First-principles data

At the r²SCAN+U+rVV10 level, the manganese fluoride MnF5 (P21) shows a TC of 37 K, a T_ord (mean field) of 55 K, a Curie–Weiss temperature of 55 K, a magnon bandwidth W of 25 meV, a spin-wave stiffness constant D of 38 meV Å² and an exchange stiffness parameter of 0.41 pJ/m.

At the HSE06 level, AsCu3S2Se2 (Cmm2) (1:1 superlattice) shows a density of states N(E) averaged over approximately EF ± 0.4 eV of 0.195 states/eV per atom.